Calculated properties

| formula | symmetry | functional | remark | result |
|---|---|---|---|---|
| O1-NiO₂ | - | vdW-DF2 | doubtful: it relaxed to a cell whose proportions differ from the given one's by over 8% | volume of the unit cell 31.93 Å³; number of atoms in the cell 3; volume per atom 10.64 Å³ |
| Ba2P | I4/mmm | DFT (r2SCAN) | - | unit cell volume (12 atoms) 430.3 Å³ |
| Tl2HgSnS4 | C2 | hybrid DFT (HSE06) | - | cell volume (Z = 2) 454.1 Å³; volume per atom 28.38 Å³ |
| orthorhombic Ag₃Au₂Zn₃ | Pmmm | DFT (r2SCAN) | - | unit cell volume (8 atoms) 128.4 Å³ |
| SrRu2Se6 | P-31m | LAK | - | cell volume V 214.4 Å³; number of formula units Z 1; volume per atom 23.82 Å³ |
| tetragonal Al₂SSe₂ | I4₁md | DFT (r2SCAN) | - | unit cell volume 547.2 Å³; number of formula units Z 4 |
| tetragonal CaMg₃Rh₄ | P4/mmm | DFT (r2SCAN) | - | unit cell volume 127.2 Å³; number of formula units Z 1 |
| YCO3F | P-62m | r2SCAN-L | - | unit cell volume 194.7 Å³; number of formula units Z 3 |